Ni3Cu3Al2 [R-3m] by EAM (force field) => volume of the unit cell (hexagonal axes) 308.0 Å³, number of formula units Z 3